formula	symmetry	functional	result
CuBO2	I-42d, No. 122	GGA-PBEsol	lowest ω_opt(Γ) (< 0 if imaginary) 107.0 cm-1; mean linear thermal expansivity at 300 K 9.450 10⁻⁶/K; mean Gruneisen parameter ⟨γ⟩ (300 K) 1.937; Cp at 300 K 64.60 J/(mol K); entropy at 298.15 K 65.28 J/(mol K)
Y5Ag2	C2/c, No. 15	r²SCAN	energy above the convex hull 45 meV atom⁻¹; cohesive energy of the solid 3.91 eV per atom; density of states at the Fermi level 0.80 per eV per atom; bare electronic specific heat coefficient γ 13.16 mJ/(mol K²); theoretical density 5.45 g/cc